Calculated properties

Calculations on La4S22Y11 (space group C2/m, No. 12) with r2SCAN yield a cell volume per atom of 24.3 Å^3/atom. Calculations on FeCo7 (space group Cmmm) with PBEsol yield a cell volume per atom of 10.5 Å^3/atom.